Crystal & Space group & Theory & Result \\
\hline
TiVSe2I2 & Imm2 & HSE06 & theoretical direct band gap 1.53 eV \\
Sr2CuO2(CO3) & I-42m, #121 & HSE06 & theoretical direct band gap 3.54 eV \\
Sr2(CO3)(OH)2 & Cmcm, #63 & HSE06+D3 & theoretical direct band gap 5.82 eV; theoretical band-gap energy (incl. SOC) 5.13 eV; D_calc 3.43 g/cm3; ΔE vs. competing phases 64 meV atom⁻¹ \\
Fe3(P2O7)2 & P21/c & r2SCAN+U & theoretical direct band gap 1.01 eV \\
KAg5Cl8 (potassium silver chloride) & P-1, #2 & HSE06 & theoretical direct band gap 0.61 eV \\
2H-LiNbS2 & - & r2SCANh & theoretical direct band gap 2.07 eV; D_calc 4.33 g/cm3; ΔE vs. competing phases -82 meV atom⁻¹ \\
Na3Np2TiS6 (sodium neptunium titanium sulfide) & C2/m, #12 & HSE06 & theoretical direct band gap 1.21 eV \\
Ba(OH)Br·2H2O & P4/nmm & HSE06 & theoretical direct band gap 6.32 eV; theoretical band-gap energy (incl. SOC) 6.26 eV \\
Sc2VTe4 (scandium vanadium telluride) & Cm, #8 & HSE06 & theoretical direct band gap 0.95 eV; theoretical band-gap energy (incl. SOC) 0.63 eV \\
K6CuSi2O8 & P-1, #2 & HSE06 & theoretical direct band gap 3.81 eV \\
C12H14Cl2N6O4 & P-1 & HSE06 & theoretical direct band gap 3.61 eV; theoretical band-gap energy (incl. SOC) 3.61 eV \\
Hf2TiO5 (hafnium titanium oxide) & Pbca, #61 & r2SCAN+U & theoretical direct band gap 1.47 eV \\